| Formula | Symmetry | Method | Result |
|---|---|---|---|
| NaCd₂Zn₂As₃ | No. 166 | r²SCAN | unit cell volume (hexagonal axes) 547.0 Å³; number of atoms in the cell 24; volume per atom 22.79 Å³ |
| Sr₃AsSb | No. 59 | SCAN+rVV10 | unit cell volume (10 atoms) 352.5 Å³ |
| PdPt₂Ni₉ | No. 65 | EAM (force field) | unit cell volume (24 atoms) 278.8 Å³ |
| Pb2SnTiO6 | P4mm | MACE-MPA-0+D3(BJ) (machine-learned potential) | unit cell volume 134.0 Å³; number of atoms in the cell 10 |
| Mg₂La₂Sb₂P | No. 139 | GGA-PBEsol | unit cell volume (Z = 2) 379.2 Å³ |
| L12 PdFe₃ | - | GGA-PBE | unit cell volume (Z = 1) 52.25 Å³; volume per atom 13.06 Å³ |
| Na₂TiO₃ | No. 12 | r²SCAN | unit cell volume (Z = 4) 261.4 Å³ |
| In₄PAs₂Sb | No. 38 | GGA-PBEsol | unit cell volume 463.9 Å³; number of atoms in the cell 16 |
| YLi₅F₈ | No. 119 | optB88-vdW | unit cell volume 288.9 Å³; number of formula units Z 2 |
| Cu4B4TeSSe6 | P1 | HSE06 | unit cell volume (16 atoms) 274.1 Å³; volume per atom 17.13 Å³ |
| CrN | P63mc | MACE-MPA-0 (machine-learned potential) | unit cell volume 131.5 Å³; number of formula units Z 8 |
| SiSn | No. 8 | r²SCAN | unit cell volume 322.1 Å³; number of formula units Z 6 |
| GeSi₃ | No. 115 | PET-OMat-S (machine-learned potential) | unit cell volume 84.51 Å³; number of atoms in the cell 4 |
| IrGe | No. 62 | PET-OMat (a learned potential that was trained on PBE), at its own relaxed structure and not DFT's | unit cell volume (8 atoms) 128.1 Å³; volume per atom 16.01 Å³ |
| Li₂CuHgF₈ | No. 12 | r²SCAN | unit cell volume 281.8 Å³; number of formula units Z 2 |
| TiNbC₂ | No. 166 | GGA-PBE | unit cell volume (hexagonal axes, Z = 3) 128.9 Å³ |
| IrP3O9 | P-6c2 | r2SCAN+rVV10 | unit cell volume (26 atoms) 347.9 Å³ |
| Pb₄S₃Te | No. 12 | HSEsol | unit cell volume 438.6 Å³; number of formula units Z 2 |
| LaMn₂O₆ | No. 162 | BEEF-vdW | unit cell volume 112.7 Å³; number of atoms in the cell 9 |
| NbWSe2Te2 | P3m1 | PBE+D3(BJ) | unit cell volume 135.4 Å³; number of atoms in the cell 6 |
| SrPt₆Au₆ | No. 71 | r²SCAN | unit cell volume (26 atoms) 471.6 Å³ |
| GeSi₇ | No. 215 | r2SCAN+rVV10 | unit cell volume (8 atoms) 162.6 Å³; volume per atom 20.33 Å³ |
| WAl | No. 65 | GGA-PBE | unit cell volume (Z = 2) 61.74 Å³ |
| 3R-calcium digermanide | No. 166 | TM | unit cell volume (hexagonal axes, Z = 3) 208.9 Å³ |